With r2SCAN+rVV10, we obtain for Nb₂Se₉ (C2/c) a principal EFG component Vzz at the Nb site of -6.61 ×10²¹ V/m², a (Vxx − Vyy)/Vzz at the Nb site of 0.53, an absolute value of the nuclear quadrupole coupling constant of niobium of 51.2 MHz and a highest NQR transition frequency for Nb of 8.33 MHz.
Calculations on MnVF4 (P21/c) with r2SCAN+U yield a principal EFG component Vzz at the Mn site of 3.04 ×10²¹ V/m², a (Vxx − Vyy)/Vzz at the Mn site of 0.09, an absolute value of the nuclear quadrupole coupling constant of manganese of 24.2 MHz, a highest NQR transition frequency for Mn of 7.25 MHz, a principal EFG component Vzz at the V site of 1.18 ×10²¹ V/m² and a (Vxx − Vyy)/Vzz at the V site of 0.46.
With r²SCAN, we obtain for Ca₃AgAu₂ (Cmmm) a principal EFG component Vzz at the Ag site of -1.17 ×10²¹ V/m² and a (Vxx − Vyy)/Vzz at the Ag site of 0.52.
Calculations on CaMn₆SiO₁₂ (I4₁/acd) with r2SCAN+U yield a principal EFG component Vzz at the Ca site of -2.75 ×10²¹ V/m², a (Vxx − Vyy)/Vzz at the Ca site of 0.95, an absolute value of the nuclear quadrupole coupling constant of calcium of 2.71 MHz, a highest NQR transition frequency for Ca of 0.524 MHz, a principal EFG component Vzz at the Si site of -0.24 ×10²¹ V/m² and a (Vxx − Vyy)/Vzz at the Si site of 0.00.
With r²SCAN, we obtain for CaLa₃Ir (C2) a principal EFG component Vzz at the Ca site of -1.28 ×10²¹ V/m², a (Vxx − Vyy)/Vzz at the Ca site of 0.23, an absolute value of the nuclear quadrupole coupling constant of calcium of 1.26 MHz and a highest NQR transition frequency for Ca of 0.269 MHz.
Calculations on CaLaON (P4/mmm) with r²SCAN yield a principal EFG component Vzz at the N site of 2.33 ×10²¹ V/m², a (Vxx − Vyy)/Vzz at the N site of 0.00, an absolute value of the nuclear quadrupole coupling constant of nitrogen of 1.15 MHz and a highest NQR transition frequency for N of 0.863 MHz.
Calculations on Rb₂AgCu₂F₇ (I4/mmm) with r2SCAN+U yield a principal EFG component Vzz at the Rb site of -0.77 ×10²¹ V/m², a (Vxx − Vyy)/Vzz at the Rb site of 0.00, an absolute value of the nuclear quadrupole coupling constant of rubidium of 2.49 MHz, a highest NQR transition frequency for Rb of 1.24 MHz, a principal EFG component Vzz at the Ag site of 0.40 ×10²¹ V/m² and a (Vxx − Vyy)/Vzz at the Ag site of 0.00.
With r²SCAN, we obtain for Li₃Pa₃ZrSe₈ (R-3m) a principal EFG component Vzz at the Li site of -0.01 ×10²¹ V/m², a principal EFG component Vzz at the Zr site of -0.80 ×10²¹ V/m², a (Vxx − Vyy)/Vzz at the Zr site of 0.00, an absolute value of the nuclear quadrupole coupling constant of zirconium of 3.40 MHz and a highest NQR transition frequency for Zr of 1.02 MHz.
With r²SCAN, we obtain for Ni6Rh2Zn (C2/m) a principal EFG component Vzz at the Rh site of -1.64 ×10²¹ V/m², a (Vxx − Vyy)/Vzz at the Rh site of 0.69, a principal EFG component Vzz at the Zn site of 2.35 ×10²¹ V/m², a (Vxx − Vyy)/Vzz at the Zn site of 0.10, an absolute value of the nuclear quadrupole coupling constant of zinc of 6.94 MHz and a highest NQR transition frequency for Zn of 2.08 MHz.
With r2SCAN+rVV10, we obtain for CsSmGeS₄ (P2₁2₁2₁) a principal EFG component Vzz at the Cs site of 6.55 ×10²¹ V/m², a (Vxx − Vyy)/Vzz at the Cs site of 0.29, an absolute value of the nuclear quadrupole coupling constant of cesium of 0.543 MHz, a highest NQR transition frequency for Cs of 0.115 MHz, a principal EFG component Vzz at the Ge site of -2.94 ×10²¹ V/m² and a (Vxx − Vyy)/Vzz at the Ge site of 0.70.
Calculations on Bi2(AsO5)(OH) (Cm) with r²SCAN yield a principal EFG component Vzz at the Bi site of -36.7 ×10²¹ V/m², a (Vxx − Vyy)/Vzz at the Bi site of 0.56, an absolute value of the nuclear quadrupole coupling constant of bismuth of 374 MHz, a highest NQR transition frequency for Bi of 60.8 MHz, a principal EFG component Vzz at the H site of 4.14 ×10²¹ V/m² and a (Vxx − Vyy)/Vzz at the H site of 0.02.
Calculations on Sc₂Ir₃Ga (P6₃/mmc) with r²SCAN yield a principal EFG component Vzz at the Sc site of 0.14 ×10²¹ V/m², a (Vxx − Vyy)/Vzz at the Sc site of 0.00, an absolute value of the nuclear quadrupole coupling constant of scandium of 0.729 MHz, a highest NQR transition frequency for Sc of 0.156 MHz, a principal EFG component Vzz at the Ga site of -8.00 ×10²¹ V/m² and a (Vxx − Vyy)/Vzz at the Ga site of 0.00.
Calculations on PbInIO₆ (P312) with r²SCAN yield a principal EFG component Vzz at the I site of 2.27 ×10²¹ V/m², a (Vxx − Vyy)/Vzz at the I site of 0.00, an absolute value of the nuclear quadrupole coupling constant of iodine of 37.7 MHz, a highest NQR transition frequency for I of 11.3 MHz, a principal EFG component Vzz at the O site of 14.1 ×10²¹ V/m² and a (Vxx − Vyy)/Vzz at the O site of 0.49.
With r²SCAN, we obtain for MnRu₆Si₅ (Cmmm) a principal EFG component Vzz at the Mn site of -0.97 ×10²¹ V/m², a (Vxx − Vyy)/Vzz at the Mn site of 0.31, an absolute value of the nuclear quadrupole coupling constant of manganese of 7.76 MHz and a highest NQR transition frequency for Mn of 2.29 MHz.
With r²SCAN, we obtain for BaMg₂PtIn (I4mm) a principal EFG component Vzz at the Ba site of 6.82 ×10²¹ V/m², a (Vxx − Vyy)/Vzz at the Ba site of 0.00, an absolute value of the nuclear quadrupole coupling constant of barium of 38.9 MHz, a highest NQR transition frequency for Ba of 19.5 MHz, a principal EFG component Vzz at the Mg site of -0.84 ×10²¹ V/m² and a (Vxx − Vyy)/Vzz at the Mg site of 0.89.
With r2SCAN+rVV10, we obtain for ordered K₀.₄Na₀.₆At (C2/m) a principal EFG component Vzz at the K site of -0.13 ×10²¹ V/m², a (Vxx − Vyy)/Vzz at the K site of 0.33, an absolute value of the nuclear quadrupole coupling constant of potassium of 0.190 MHz and a highest NQR transition frequency for K of 0.097 MHz.